Computed values

crystal, symmetry, case, method, remark, result
FeCo7, Pmmm, -, LAK, doubtful: it includes the strain energy of another functional's geometry, energy difference ΔE with respect to the Fm-3m phase 7.35 meV atom⁻¹
NbScCN, "P-6m2, No. 187", -, PET-MAD-S 1.6 (machine-learned potential), -, ΔH_f -1.31 eV per atom
InSc3S6, "R3, No. 146", temperature: 600 K, r²SCAN, -, lattice thermal conductivity 1.6 W/(m·K); lattice thermal conductivity κ_pure of isotopically pure material 1.6 W/(m·K); phonon thermal conductivity for a grain size of 100 nm 1.3 W/(m·K); lattice thermal diffusivity 0.84 mm²/s; isochoric heat capacity per unit volume 1.88 MJ/(m³ K); anharmonic phonon linewidth as a percentage of phonon frequency (weighted by heat capacity) 5.1
ZnAg2SiO4, "Pc, No. 7", "Cl on the O site (ClO) (site 1 of 4), sublattice concentration 1/16", HSE06, -, theoretical largest gap near E_F 1.971 eV; theoretical occupied-unoccupied gap 0.000 eV
CoCuSr2N2, "P42/mnm, No. 136", -, r²SCAN, -, net magnetization 0.00 Bohr magnetons per atom
zinc-blende InP, -, "Si on the P site (SiP), under the most favorable growth conditions for the defect", r²SCAN+rVV10 with HSE06 band edges, -, energy of defect formation with the Fermi level at the gap centre 1.07 eV
SrSbAsO6, P312, -, r²SCAN, signs depend on the cell's orientation, Pockels coefficient r22 -0.67 pm/V; Pockels coefficient r41 0.02 pm/V
Sc2RuAg3, P4/mmm, "(101) surface, ending in ScAg over RuAg", r²SCAN, -, WF 3.26 eV